First-principles data

MoTa2W3 (Cmm2) was studied in optB88-vdW, where its cell volume V equals 200.1 Å³, its number of formula units Z equals 2 and its volume per atom equals 16.68 Å³.
Within r2SCAN meta-GGA, Sn3GeSi2 (Imm2) is found to have a cell volume V of 332.0 Å³ and a number of atoms in the cell of 12.
Ca4Pd3Ag (P4/mmm) was studied in r2SCAN meta-GGA, where its unit cell volume equals 178.8 Å³ and its number of atoms in the cell equals 8.
Within r2SCAN meta-GGA, ordered In0.5Ga0.5Te (Cm) is found to have a cell volume (24 atoms) of 835.4 Å³.
Within DFT (PBEsol), Sr2AuP (R-3m) is found to have a unit cell volume (hexagonal axes) of 360.6 Å³ and a number of formula units Z of 3.
Li3YSc2S3Te3 (P31m) was studied in DFT (PBEsol), where its cell volume (12 atoms) equals 288.6 Å³.
YMg2In3 (P4/mmm) was studied in r2SCAN meta-GGA, where its cell volume (12 atoms) equals 286.8 Å³.
Mg8Pd2Sn3 (Cmmm) was studied in PET-OMat-S (machine-learned potential), where its cell volume V (26 atoms) equals 590.7 Å³ and its volume per atom equals 22.72 Å³.
LaYO3 (Ibca) was studied in HSE06 hybrid DFT, where its unit-cell volume (80 atoms) equals 1320 Å³.
Within r2SCAN meta-GGA, CsLuZnF6 (P312) is found to have a unit cell volume of 177.4 Å³ and a number of formula units Z of 1.
Mn (R3c) was studied in r2SCAN meta-GGA, where its unit cell volume (hexagonal axes, 24 atoms) equals 343.2 Å³.
Within DFT (PBE), BaAl2SnO6 (P4/mmm) is found to have a cell volume of 110.5 Å³ and a number of formula units Z of 1.
InAl2P3 (P3m1) was studied in DFT-LDA, where its cell volume V (6 atoms) equals 129.2 Å³.
fcc Pt was studied in r2SCAN meta-GGA, where its cell volume V (4 atoms) equals 61.33 Å³.
Within r2SCAN meta-GGA, Li2CaAu3 (P63/mmc) is found to have a unit cell volume (12 atoms) of 224.0 Å³.
CsCr3Te3 (P63/m) was studied in DFT (PBE), where its unit cell volume (Z = 2) equals 393.5 Å³.
EuInAs (P4/nmm) was studied in r2SCAN+rVV10, where its conventional cell volume (Z = 2) equals 164.2 Å³.
Within r2SCAN+U, Sr2NiRhO6 (C2/m) is found to have a volume of the unit cell of 512.4 Å³ and a number of atoms in the cell of 40.
Sr2LaNbO6 (P4/mmm) was studied in r2SCAN meta-GGA, where its unit cell volume equals 161.2 Å³ and its number of atoms in the cell equals 10.
Within r2SCAN+rVV10, MgSiO2(OH)2 (P21/c) is found to have a unit cell volume (Z = 2) of 112.5 Å³.
Within r2SCAN meta-GGA, orthorhombic YbFeO3 is found to have a volume of the unit cell (Z = 4) of 218.8 Å³.
Within PET-MAD-S 1.6 (machine-learned potential), TaHf2Si3C6 (P3m1) is found to have a conventional cell volume (Z = 1) of 153.4 Å³.
Within PBE+D3(BJ), InVTe4 (P-6m2) is found to have a unit cell volume of 160.4 Å³ and a number of formula units Z of 1.
K2NaPuBr6 (P21/c) was studied in r2SCAN+rVV10, where its volume of the conventional unit cell equals 655.6 Å³, its number of atoms in the cell equals 20 and its volume per atom equals 32.78 Å³.